DFT results

Crystal; Symmetry; Theory; B0 [GPa]
hexagonal Zr2MnFe3; #194; r²SCAN; 128